First-principles data

r2SCAN gives chromium(III) phosphate (CrPO$_4$) in Cmcm (at 15 GPa) a G$_{VRH}$ of 101.5 GPa, an E$_{Hill}$ of 260.6 GPa, a Voigt-Reuss-Hill Poisson ratio ν$_{VRH}$ of 0.283, a polycrystalline longitudinal sound velocity of 8.792 km s⁻¹, a transverse sound velocity v$_t$ of the polycrystalline aggregate of 4.833 km s⁻¹ and a θ$_D$ from elastic constants of 761.1 K.